LaSe₂Cl₂ (#12) by HSE06+D3(BJ) -> volume of the unit cell 564.4 Å³, number of atoms in the cell 20, volume per atom 28.22 Å³
HgZnSe2 (R3m) by Stillinger-Weber (force field) -> volume of the unit cell (hexagonal axes) 303.3 Å³, number of formula units Z 3
Co₂Mg₂Si₃ (#12) by r²SCAN -> volume of the unit cell 191.9 Å³, number of formula units Z 2
Fe₃V (#71) by r²SCAN -> volume of the unit cell 96.24 Å³, number of formula units Z 2, volume per atom 12.03 Å³